Calculated properties

MACE-MPA-0+D3(BJ) (machine-learned potential) gives AsSeI (P21/m) a cell volume of 178.1 Å³ and a number of formula units Z of 2. rVV10 predicts that Sn3ZnO4 (Amm2) has a volume of the unit cell (Z = 2) of 295.0 Å³. r²SCAN gives Nb2PtBe2 (P4/mbm) a unit cell volume of 133.6 Å³, a number of formula units Z of 2 and a volume per atom of 13.36 Å³. r²SCAN predicts that PaCo2 (I41/amd) has a cell volume V (12 atoms) of 194.3 Å³ and a volume per atom of 16.19 Å³. LDA gives cinnabar (mercury(II) sulfide) a unit cell volume of 131.6 Å³ and a number of formula units Z of 3. PBEsol gives Sn$_5$SSe$_2$Te$_2$ (R3m) a unit cell volume (hexagonal axes) of 825.6 Å³ and a number of formula units Z of 3. PBE predicts that wurtzite beryllium selenide (P6$_3$mc) has a cell volume V of 69.62 Å³ and a number of formula units Z of 2. PBEsol gives Ti$_4$MoCAs$_4$ (P3m1) a volume of the unit cell of 149.3 Å³ and a number of atoms in the cell of 10. r²SCAN+D3(BJ) predicts that ordered Ta$_{0.5}$Nb$_{0.5}$S$_2$ (Pm) has a volume of the unit cell (6 atoms) of 116.5 Å³. SevenNet-l3i5 (machine-learned potential) gives Hf$_2$ZrGeO$_8$ (Cmmm) a unit cell volume (24 atoms) of 290.1 Å³. vdW-DF2 gives SrTiO3 (Imma) a unit cell volume (Z = 4) of 254.4 Å³. PBEsol gives the zirconium niobium aluminum carbide Zr$_3$NbAl$_2$C$_2$ (P3m1) a volume of the unit cell (Z = 1) of 129.9 Å³ and a volume per atom of 16.24 Å³. HSE06+D3 gives CdGaPS (R3m) a volume of the conventional unit cell (hexagonal axes, 12 atoms) of 261.6 Å³. r²SCAN predicts that the rubidium tin fluoride RbSnF$_3$ (R3c) has a unit cell volume (hexagonal axes) of 640.5 Å³ and a number of atoms in the cell of 30. PBE predicts that CsCl-type RuGa has a unit cell volume (Z = 1) of 27.79 Å³. r²SCAN predicts that the tungsten titanium germanide WTiGe$_2$ (Pmm2) has a volume of the conventional unit cell of 62.66 Å³ and a number of formula units Z of 1. PET-OMat-S (machine-learned potential) predicts that intermetallic Ru$_3$Ni (P4/mmm) has a unit cell volume of 52.48 Å³ and a number of atoms in the cell of 4. PBEsol predicts that La6As2SbP3 (C2/m) has a unit cell volume (Z = 2) of 681.2 Å³. LDA gives ordered SnSe$_{0.25}$S$_{0.25}$Te$_{0.5}$ (P4/mmm) a unit cell volume of 225.5 Å³, a number of atoms in the cell of 8 and a volume per atom of 28.19 Å³. vdW-DF2 gives vanadium hemicarbide (Pbcn) a volume of the conventional unit cell (12 atoms) of 137.6 Å³. r²SCAN+rVV10 gives Ac3TaO7 (Cmcm) a volume of the unit cell of 720.3 Å³ and a number of formula units Z of 4. HSEsol predicts that CsCu2As (Fd-3m) has a unit cell volume (Z = 8) of 1096 Å³. PBE gives Nb2O5 (Cmmm) a unit-cell volume (14 atoms) of 198.7 Å³. r²SCAN predicts that intermetallic ZrIrBe (Pnma) has a unit cell volume of 177.8 Å³ and a number of formula units Z of 4.